First-principles data

amorphous 62.6HfO2–22.7La2O3–14.7TiO2 (mol%) by r2SCAN+rVV10 (remark: a learned potential made the glass; this method failed its lab check; its conductivities tend to be low) → Allen–Feldman thermal conductivity κAF at T = 100 K 0.401 W/(m K), Allen–Feldman thermal conductivity κAF at T = 150 K 0.542 W/(m K), Allen–Feldman thermal conductivity κAF at T = 200 K 0.645 W/(m K), Allen–Feldman thermal conductivity κAF at T = 250 K 0.717 W/(m K), Allen–Feldman thermal conductivity κAF at T = 400 K 0.831 W/(m K), Allen–Feldman thermal conductivity κAF at T = 500 K 0.865 W/(m K)
amorphous Si73La27 oxide by r2SCAN+rVV10 (remark: a learned potential made the glass; this method failed its lab check; its conductivities tend to be low) → Allen–Feldman thermal conductivity κAF at T = 100 K 0.366 W/(m K), Allen–Feldman thermal conductivity κAF at T = 150 K 0.486 W/(m K), Allen–Feldman thermal conductivity κAF at T = 200 K 0.571 W/(m K), Allen–Feldman thermal conductivity κAF at T = 250 K 0.632 W/(m K), Allen–Feldman thermal conductivity κAF at T = 400 K 0.745 W/(m K), Allen–Feldman thermal conductivity κAF at T = 500 K 0.787 W/(m K)